crystal; symmetry; method; result
Sn3In2Ba; C2/m, monoclinic; DFT-r2SCAN; "energy above the ground-state hull 89 meV per atom; cohesive energy per atom 3.07 eV per atom; N(EF) 0.41 per eV per atom; unrenormalized Sommerfeld coefficient γ0 5.82 mJ/(mol K²); D_calc 6.59 g/cc; formation energy E_f calculated with spin–orbit coupling (SOC) -0.299 eV per atom"
Heusler MnCo2Si; Fm-3m, cubic; DFT-r2SCAN; "energy above the ground-state hull 0.0 meV per atom; cohesive energy per atom 4.83 eV per atom; N(EF) 0.28 per eV per atom; unrenormalized Sommerfeld coefficient γ0 2.60 mJ/(mol K²); D_calc 7.66 g/cc"